Simulation summary

At the r²SCAN+rVV10 level, CdZnSe2 (space group P-4m2) (at 300 K) shows a third-order anharmonic force in classically sampled thermal configurations as a percent of the harmonic force of 22, a four-phonon percentage of the total scattering rate of heat-carrying phonons of 20 and a 100 × κC/(κP + κC) of 1.
At the r2SCAN level, TeZr (space group P-6m2, #187) (T = 300 K) shows a third-order anharmonic force in classically sampled thermal configurations as a percent of the harmonic force of 14, a four-phonon percentage of the total scattering rate of heat-carrying phonons of 5 and a 100 × κC/(κP + κC) of 0.00.
At the r2SCAN level, pucherite (BiO4V) (T = 300 K) shows a third-order anharmonic force in classically sampled thermal configurations as a percent of the harmonic force of 14, a four-phonon percentage of the total scattering rate of heat-carrying phonons of 22 and a 100 × κC/(κP + κC) of 40.
According to r²SCAN+U, GaNiO3 (space group P-1, #2) (T = 600 K) has a third-order anharmonic force in classically sampled thermal configurations as a percent of the harmonic force of 20, a four-phonon percentage of the total scattering rate of heat-carrying phonons of 8 and a 100 × κC/(κP + κC) of 9.
At the r2SCAN level, LaMnOTe2 (space group C2/m, #12) (T = 300 K) shows a third-order anharmonic force in classically sampled thermal configurations as a percent of the harmonic force of 19, a four-phonon percentage of the total scattering rate of heat-carrying phonons of 12 and a 100 × κC/(κP + κC) of 7.
According to r2SCAN, Mo9Se11 (space group P63/m) (at 300 K) has a third-order anharmonic force in classically sampled thermal configurations as a percent of the harmonic force of 17, a four-phonon percentage of the total scattering rate of heat-carrying phonons of 2 and a 100 × κC/(κP + κC) of 7.
According to r2SCAN, HKO10P3Sm (space group P-1, #2) (T = 300 K) has a third-order anharmonic force in classically sampled thermal configurations as a percent of the harmonic force of 13, a four-phonon percentage of the total scattering rate of heat-carrying phonons of 15 and a 100 × κC/(κP + κC) of 23.
At the r²SCAN+rVV10 level, CdCu2Se2SiTe2 (space group Fmm2, #42) (T = 600 K) shows a third-order anharmonic force in classically sampled thermal configurations as a percent of the harmonic force of 30, a four-phonon percentage of the total scattering rate of heat-carrying phonons of 26 and a 100 × κC/(κP + κC) of 10.
According to r²SCAN+U, ZnIn2CrO6 (space group P1) (at 600 K) has a third-order anharmonic force in classically sampled thermal configurations as a percent of the harmonic force of 23, a four-phonon percentage of the total scattering rate of heat-carrying phonons of 15 and a 100 × κC/(κP + κC) of 22.
According to r2SCAN, Mn2S4Ti (space group C2/m, #12) (T = 300 K) has a third-order anharmonic force in classically sampled thermal configurations as a percent of the harmonic force of 20, a four-phonon percentage of the total scattering rate of heat-carrying phonons of 12 and a 100 × κC/(κP + κC) of 10.
According to r²SCAN+rVV10, InGeSe3 (space group P-31m) (at 300 K) has a third-order anharmonic force in classically sampled thermal configurations as a percent of the harmonic force of 17, a four-phonon percentage of the total scattering rate of heat-carrying phonons of 6 and a 100 × κC/(κP + κC) of 4.
According to r2SCAN, AlMgRhTi (space group F-43m, #216) (T = 600 K) has a third-order anharmonic force in classically sampled thermal configurations as a percent of the harmonic force of 17, a four-phonon percentage of the total scattering rate of heat-carrying phonons of 7 and a 100 × κC/(κP + κC) of 5.
According to r2SCAN, Zn2SiO5 (space group Imm2) (at 600 K) has a third-order anharmonic force in classically sampled thermal configurations as a percent of the harmonic force of 22, a four-phonon percentage of the total scattering rate of heat-carrying phonons of 41 and a 100 × κC/(κP + κC) of 27.
According to r2SCAN, CuP3Si2 (space group Imm2, #44) (T = 300 K) has a third-order anharmonic force in classically sampled thermal configurations as a percent of the harmonic force of 16, a four-phonon percentage of the total scattering rate of heat-carrying phonons of 6 and a 100 × κC/(κP + κC) of 0.00.
According to r2SCAN, Na4O4Si (space group P-1, #2) (T = 600 K) has a third-order anharmonic force in classically sampled thermal configurations as a percent of the harmonic force of 24, a four-phonon percentage of the total scattering rate of heat-carrying phonons of 22 and a 100 × κC/(κP + κC) of 43.
At the r²SCAN+rVV10 level, BaGa2S2Te2 (space group Cccm, #66) (T = 300 K) shows a third-order anharmonic force in classically sampled thermal configurations as a percent of the harmonic force of 19, a four-phonon percentage of the total scattering rate of heat-carrying phonons of 11 and a 100 × κC/(κP + κC) of 6.